Calculated properties

Compound, Space group, Theory, Result
tetragonal Al3Co2Ta, #123, DFT (LDA), D(E) averaged from about 0.4 eV below to about 0.4 eV above E_F 0.498 states/eV per atom
P-43m Cu3TaSe4(100) on I-42d SiO2(001), -, r2SCAN+rVV10, d_min (film–substrate) 1.80 Å; interfacial dipole energy -1.52 eV